Simulation summary

| crystal | space group | method | theoretical gap of one spin [eV] |
|---|---|---|---|
| Pa4VO10 | R-3m | HSE06 | 0.61 |